Calculated properties

Formula, Symmetry, Theory, Psp [μC/cm2]
beta-calcium tetrahydroborate, "P4₂/m, tetragonal", r2SCAN, 0.0